DFT results

At the DFT-r2SCAN level, CaMgAuAl (#12) shows a width of the photon-energy range with hyperbolic dispersion of 0.00 eV and an average interband ε₂ between 800 and 2500 nm of 38.

According to DFT-r2SCAN, ScPd8Cu2 (#12) has a width of the photon-energy range with hyperbolic dispersion of 0.00 eV and an average interband ε₂ between 800 and 2500 nm of 47.

At the DFT-r2SCAN level, ScAuAl (#190) shows a width of the photon-energy range with hyperbolic dispersion of 0.00 eV and an average interband ε₂ between 800 and 2500 nm of 32.

At the DFT-r2SCAN level, Sr2Mg3Au4Al (#115) shows a width of the photon-energy range with hyperbolic dispersion of 0.00 eV and an average interband ε₂ between 800 and 2500 nm of 42.

At the r2SCAN+rVV10 level, Ba2GaSbN (#11) shows a width of the photon-energy range with hyperbolic dispersion of 0.33 eV and an average interband ε₂ between 800 and 2500 nm of 5.2.

At the DFT-r2SCAN level, Ag3Sn (#25) shows a width of the photon-energy range with hyperbolic dispersion of 0.00 eV and an average interband ε₂ between 800 and 2500 nm of 38.

At the r2SCAN+rVV10 level, Ba6Bi3O2 (I4/mmm) shows a width of the photon-energy range with hyperbolic dispersion of 0.00 eV and an average interband ε₂ between 800 and 2500 nm of 3.6.

At the DFT-r2SCAN level, Y2Ir3AuGe4 (#115) shows a width of the photon-energy range with hyperbolic dispersion of 0.00 eV and an average interband ε₂ between 800 and 2500 nm of 40.

At the DFT-r2SCAN level, YPdPt (#63) shows a width of the photon-energy range with hyperbolic dispersion of 0.00 eV and an average interband ε₂ between 800 and 2500 nm of 31.

According to DFT-r2SCAN, Mg3Au2 (#139) has a width of the photon-energy range with hyperbolic dispersion of 0.00 eV and an average interband ε₂ between 800 and 2500 nm of 40.

At the DFT-r2SCAN level, Y2ZrZn6 (P6/mmm) shows a width of the photon-energy range with hyperbolic dispersion of 0.00 eV and an average interband ε₂ between 800 and 2500 nm of 30.

According to DFT-r2SCAN, Sc3AuZn8 (R3m) has a width of the photon-energy range with hyperbolic dispersion of 0.00 eV and an average interband ε₂ between 800 and 2500 nm of 53.

According to DFT-r2SCAN, Ni2GaSi (P4/mmm) has a width of the photon-energy range with hyperbolic dispersion of 0.00 eV and an average interband ε₂ between 800 and 2500 nm of 20.

At the DFT-r2SCAN level, BaZnSn (P63/mmc) shows a width of the photon-energy range with hyperbolic dispersion of 0.00 eV and an average interband ε₂ between 800 and 2500 nm of 15.

According to DFT-r2SCAN, RhZn2 (Pnma) has a width of the photon-energy range with hyperbolic dispersion of 0.00 eV and an average interband ε₂ between 800 and 2500 nm of 27.

According to DFT-r2SCAN, Ti4ZnC2Sb (P-6m2) has a width of the photon-energy range with hyperbolic dispersion of 0.00 eV and an average interband ε₂ between 800 and 2500 nm of 46.

According to DFT-r2SCAN, Zr3TaNi2 (Fmm2) has a width of the photon-energy range with hyperbolic dispersion of 0.00 eV and an average interband ε₂ between 800 and 2500 nm of 65.

At the DFT-r2SCAN level, Mg5ZnGa (P4/mmm) shows a width of the photon-energy range with hyperbolic dispersion of 0.00 eV and an average interband ε₂ between 800 and 2500 nm of 39.

According to DFT-r2SCAN, Zr2NiRh (Amm2) has a width of the photon-energy range with hyperbolic dispersion of 0.00 eV and an average interband ε₂ between 800 and 2500 nm of 42.

At the DFT-r2SCAN level, Ca2Ir3AgGe4 (#115) shows a width of the photon-energy range with hyperbolic dispersion of 0.00 eV and an average interband ε₂ between 800 and 2500 nm of 45.

According to DFT-r2SCAN, CaRhIrGa2 (#119) has a width of the photon-energy range with hyperbolic dispersion of 0.00 eV and an average interband ε₂ between 800 and 2500 nm of 33.

At the DFT-r2SCAN level, BaPtAg2In4 (#166) shows a width of the photon-energy range with hyperbolic dispersion of 0.00 eV and an average interband ε₂ between 800 and 2500 nm of 32.

At the DFT-r2SCAN level, PdCu4Ga4 (#139) shows a width of the photon-energy range with hyperbolic dispersion of 0.00 eV and an average interband ε₂ between 800 and 2500 nm of 32.

According to DFT-r2SCAN, MgRh2Sn4 (R-3m) has a width of the photon-energy range with hyperbolic dispersion of 0.00 eV and an average interband ε₂ between 800 and 2500 nm of 34.

At the DFT-r2SCAN level, Sc4RhAl3 (#123) shows a width of the photon-energy range with hyperbolic dispersion of 0.00 eV and an average interband ε₂ between 800 and 2500 nm of 21.

At the DFT-r2SCAN level, Ca2RhPd3Ge4 (#115) shows a width of the photon-energy range with hyperbolic dispersion of 0.00 eV and an average interband ε₂ between 800 and 2500 nm of 39.

At the DFT-r2SCAN level, SrMgIn2 (#62) shows a width of the photon-energy range with hyperbolic dispersion of 0.00 eV and an average interband ε₂ between 800 and 2500 nm of 36.

According to DFT-r2SCAN, SrMg10Ag2 (Fmmm) has a width of the photon-energy range with hyperbolic dispersion of 0.00 eV and an average interband ε₂ between 800 and 2500 nm of 48.

At the DFT-r2SCAN level, BaAu (#62) shows a width of the photon-energy range with hyperbolic dispersion of 0.00 eV and an average interband ε₂ between 800 and 2500 nm of 28.

According to DFT-r2SCAN, PdCu6Ga (#187) has a width of the photon-energy range with hyperbolic dispersion of 0.00 eV and an average interband ε₂ between 800 and 2500 nm of 45.

According to DFT-r2SCAN, Ba3CaZn3 (#63) has a width of the photon-energy range with hyperbolic dispersion of 0.00 eV and an average interband ε₂ between 800 and 2500 nm of 37.

According to DFT-r2SCAN, YMg4 (#87) has a width of the photon-energy range with hyperbolic dispersion of 0.00 eV and an average interband ε₂ between 800 and 2500 nm of 55.